DFT results

| Compound | Symmetry | Case | Functional | Remark | Result |
|---|---|---|---|---|---|
| cubic Th<sub>6</sub>BCl<sub>15</sub> | Im-3m, #229 | - | HSE06 | - | calculated spin-resolved band gap (one channel) 1.48 eV |
| triclinic GaAsSeS<sub>3</sub> | P1, #1 | at 300 K | r²SCAN+rVV10 | - | phonon thermal conductivity 4.1 W/m-K; κ<sub>lat</sub> without phonon-isotope scattering 4.1 W/m-K; lattice thermal conductivity of a polycrystal with 100 nm grains 2.7 W/m-K; lattice contribution to the thermal diffusivity 2.6 mm²/s; constant-volume heat capacity 1.54 MJ/(m³ K); heat-capacity-weighted anharmonic linewidth-to-frequency ratio in percent 1.1 |
| hexagonal Zr<sub>6</sub>CoAs<sub>2</sub> (zirconium cobalt arsenide) | P-62m, #189 | - | r2SCAN | - | resistivity at 300 K with current parallel to a 120 μΩ cm; electrical resistivity along the c axis at 300 K 31 μΩ cm |
| Sr2FeO4 | I4/mmm | (001) surface, ending in O over Sr | r2SCAN | - | direction-averaged surface stress (tensile positive) 1.3 N/m |
| FeCo4Pt8 | C2/m | at 8 GPa | PBEsol | - | calculated E<sub>g</sub> 0.00 eV |
| rhombohedral Li<sub>2</sub>ScGaBr<sub>6</sub> (lithium scandium gallium bromide) | R3, #146 | - | HSE06 | - | calculated direct gap E<sub>g</sub>^dir 3.34 eV; calculated SOC-corrected band gap 3.21 eV |
| monoclinic Cd<sub>2</sub>ZnSe<sub>3</sub> (cadmium zinc selenide) | Cc, #9 | - | r2SCAN | - | ε<sub>∞</sub> (r2SCAN) 6.55 |
| YAuGeTe3 | P21/m | - | HSE06 | - | calculated direct gap E<sub>g</sub>^dir 1.04 eV; calculated SOC-corrected band gap 0.74 eV; calculated direct band gap with SOC 0.83 eV |
| triclinic LiZn<sub>3</sub>InS<sub>5</sub> (lithium zinc indium sulfide) | P1, #1 | P<sub>S</sub> defect | the study of a defect (r²SCAN, against HSE06's band edges) | - | defect formation energy at mid-gap under the most favorable growth conditions 1.36 eV |
| monoclinic PbMnInCl<sub>5</sub> (lead manganese indium chloride) | C2/c, #15 | - | r²SCAN+U+rVV10 | - | electron effective mass m<sub>e</sub>* along the b direction 0.76 m0; m<sub>e</sub>* at 17° from the ab-plane normal 0.99 m0; electron effective mass at 17° from the a axis 2.1 m0 |
| hexagonal Ba-Al compound Ba<sub>4</sub>Al<sub>5</sub> | P6<sub>3</sub>/mmc, #194 | - | r2SCAN | - | saturation magnetization 0.034 T; P(E<sub>F</sub>) -25 % |
| rhombohedral SrTi<sub>4</sub>(AsO<sub>4</sub>)<sub>6</sub> | R-3, #148 | - | r2SCAN | - | max. phonon frequency 1031 cm-1; ω<sub>LO</sub>,max at Γ 1031 cm-1; mean vibrational frequency 411 cm-1; Debye temperature Θ<sub>D</sub> based on the mean phonon frequency ⟨ω⟩ 789 K; maximum phonon gap width Δω<sub>max</sub> 241 cm-1; ZPE 76.5 meV/atom |
| tetragonal Pt<sub>2</sub>Ge (platinum germanide) | P4/nmm, #129 | - | r2SCAN | - | lightness in the CIE L*a*b* color space 78; a* (CIELAB colour) 0.00; CIELAB b* (+ yellow, − blue) 5; CIELAB chroma C* 5 |
| monoclinic Y<sub>4</sub>Te<sub>2</sub>SeS<sub>4</sub> | C2/m, #12 | p-type carriers | r²SCAN with spin–orbit coupling | - | Seebeck coefficient α for a doping density of 1e+18/cm³ at 300 K 574 μV/K; Seebeck coefficient α for a doping density of 1e+19/cm³ at 300 K 379 μV/K; Seebeck coefficient α for a doping density of 1e+20/cm³ at 300 K 203 μV/K; Seebeck coefficient α for a doping density of 1e+21/cm³ at 300 K 85 μV/K |
| orthorhombic Pb<sub>2</sub>NpS<sub>4</sub> (lead neptunium sulfide) | Pbam, #55 | - | r²SCAN+rVV10 | - | Np–S nearest-neighbor distance 2.67 Å; Pb–S nearest-neighbor distance 2.85 Å |
| monoclinic AgCrF<sub>4</sub> (silver chromium fluoride) | P2<sub>1</sub>/c, #14 | - | r²SCAN+U | - | electron DOS mass m<sub>de</sub> 2.7 m0; conduction band effective density of states N<sub>c</sub> at 300 K 1.1e+20 cm⁻³; gap to the next-higher conduction band in the same spin channel 0.38 eV; exchange splitting between the conduction band minima of the two spin channels 0.65 eV; m<sub>h</sub>* 3.4 m0; DOS effective mass m*<sub>DOS</sub> (holes) 2.3 m0 |
| hexagonal Hf-Cu-Ga compound HfCuGa | P-6m2, #187 | - | r2SCAN | - | DOS within ~0.2 eV of E<sub>F</sub> 0.237 states/eV per atom; direction-averaged ω<sub>p</sub> 2.855 eV; bare in-plane plasma frequency ω<sub>p</sub>,ab 3.184 eV; unscreened plasma frequency along c 2.044 eV; direction-averaged ρλ 32.64 10⁻¹⁶ Ω m²; product of resistivity and electron mean free path in the ab plane 27.05 10⁻¹⁶ Ω m² |
| monoclinic SrP<sub>3</sub> (strontium phosphide) | C2/m, #12 | (20-1) face, outermost layer Sr, subsurface Sr and 6 P | r2SCAN | - | change in distance of the outermost Sr atoms from the slab midplane on relaxation -0.40 Å |
| tetragonal Ni<sub>6</sub>SbTe<sub>2</sub> | I4mm, #107 | Br<sub>Te</sub> defect (8-fold site), 1 in 8 | HSE06 | doubtful: it includes the strain energy of another functional's geometry | substitutional energy 1.60 eV |
| monoclinic ZrO<sub>2</sub> | P2<sub>1</sub>/c, #14 | (Nb<sub>Zr</sub>–F<sub>i</sub>) defect complex | r2SCAN | Nb_Zr–F_i can rearrange into a lower defect | charge-state transition level (+/0) referenced to the VBM 0.42 eV; charge-state transition level (0/-) referenced to the VBM 3.37 eV; charge-state transition level (-/2-) referenced to the VBM 3.81 eV |
| YGe3 | Cmcm | +1% uniaxial strain along [010] | PBEsol | - | lowest zone-center optical phonon frequency (negative if imaginary) 60.49 cm-1 |
| rhombohedral Ba-Pt-Au-In compound BaPtAuIn | R3m, #160 | - | HSE06 | doubtful: it includes the strain energy of another functional's geometry | formation energy per atom -0.70 eV/atom |
| triclinic KPu(SO<sub>4</sub>)<sub>2</sub> | P-1, #2 | - | r2SCAN | - | convex hull distance ΔE<sub>hull</sub> 0.0 meV/atom; atomisation energy per atom 4.91 eV/atom; density 5.00 g cm⁻³; E<sub>form</sub> (SOC) -2.169 eV/atom |
| rhombohedral OsRu<sub>3</sub>Se<sub>8</sub> (osmium ruthenium selenide) | R-3, #148 | - | HSE12 | - | calculated E<sub>g</sub> 1.28 eV |